We ran r²SCAN on Mg₂Pt₃In₂ in R3̄m and found that its density of states at the Fermi energy including spin-orbit interaction is 0.24 per eV per atom.